r²SCAN gives aluminum monoxycarbide in P-4m2 a formation enthalpy of -1.47 eV per atom.
LDA gives InS2Sc in P63/mmc (remark: doubtful: it includes the strain energy of another functional's geometry) a formation enthalpy of -1.41 eV per atom.
PBEsol+D3 predicts that BaINSr in P63mc (remark: doubtful: it includes the strain energy of another functional's geometry) has a formation enthalpy of -1.56 eV per atom.
r²SCAN gives CaNi4In6 in P-6m2 a formation enthalpy of -0.22 eV per atom.
r2SCAN+rVV10 predicts that La6SrTe8 in Fm-3m has a formation enthalpy of -1.87 eV per atom.
r²SCAN predicts that Ge5N8Si in R-3m (remark: doubtful: two programs disagree under PBEsol) has a formation enthalpy of -0.23 eV per atom.
r2SCAN+D3(BJ)-ATM gives O8ScTaTi2 in I-4m2 (remark: doubtful: it includes the strain energy of another functional's geometry) a formation enthalpy of -3.26 eV per atom.
r²SCAN gives Cs3NaHf2O6 in Ima2 a formation enthalpy of -2.65 eV per atom.
r²SCAN gives a random mixed crystal of Cu2SiSe1.5S1.5 in Cc a formation enthalpy of -0.44 eV per atom.
r²SCAN predicts that MnRu4Ti3 in P4/mmm has a formation enthalpy of -0.65 eV per atom.
GGA-PBEsol gives Al8Ge in I4/mmm a formation enthalpy of 0.02 eV per atom.
GGA-PBEsol gives Na2PdPtCuAg in P-1 a formation enthalpy of -0.10 eV per atom.